* LuLaMgO4 (I4mm, No. 107): r²SCAN unit cell volume (14 atoms) 175.7 Å³
* RuBiSrO6 (P312, No. 149): HSE volume of the unit cell 133.7 Å³, number of atoms in the cell 9
* NbSiTe (P4/nmm, No. 129): r²SCAN+rVV10 cell volume V 126.1 Å³, number of atoms in the cell 6
* RuGeO4 (Cmmm, No. 65): GGA-PBEsol conventional cell volume (Z = 2) 120.0 Å³
* Pb5S2SeTe2 (I4mm): GGA-PBEsol unit cell volume 595.7 Å³, number of formula units Z 2
* strontium hafnate (Pnma, No. 62): GGA-PBE cell volume V 279.0 Å³, number of atoms in the cell 20
* Ga2ZnHf (P4/mmm, No. 123): r²SCAN cell volume 64.68 Å³, number of atoms in the cell 4
* SbMnO3 (I4mm, No. 107): rev-vdW-DF2 cell volume 123.2 Å³, number of formula units Z 2
* Bi5Sn3Sc (P1, No. 1): r²SCAN+rVV10 cell volume V (9 atoms) 279.2 Å³, volume per atom 31.02 Å³
* AlB2-type LuB2 (P6/mmm): HSE06+D3 unit cell volume 32.52 Å³, number of atoms in the cell 3, volume per atom 10.84 Å³
* K5H4Br (Immm, No. 71): PET-MAD-S 1.6+D3(BJ) (machine-learned potential) unit-cell volume 509.7 Å³, number of formula units Z 2
* CaC2N2SeS (P-1, No. 2): MACE-MPA-0+D3(BJ) (machine-learned potential) conventional cell volume (14 atoms) 263.2 Å³